{"formula": "LuThPd2", "sg": "Amm2", "xc": "DFT (PBEsol)", "magnetic moment [μB/formula unit]": 0.00}
{"formula": "HfPd2Ag3", "sg": "P4/nmm", "xc": "r2SCAN meta-GGA", "total spin moment [μB/formula unit]": 0.00}
{"formula": "Li3TlGa2O6", "sg": "Cmc21", "xc": "r2SCAN+rVV10", "net magnetic moment [μB per formula unit]": 0.00}
{"formula": "Zn2VGe2", "sg": "Imm2", "xc": "RPBE", "remark": "another spin order may be lower", "magnetic moment per formula unit [μB]": 2.61}
{"formula": "CuAl2-type Fe2B", "xc": "WC", "net moment per formula unit [μB]": 3.60}
{"formula": "VO", "sg": "P63/mmc", "xc": "r2SCANh", "magnetic moment [μB per formula unit]": 0.00}
{"formula": "CuNi3O6", "sg": "Cmmm", "xc": "r2SCAN meta-GGA", "net moment per formula unit [μB]": 0.97}
{"formula": "TlCd5O(OH)6F5", "sg": "P1", "xc": "r2SCAN+rVV10", "net moment [μB per formula unit]": 0.00}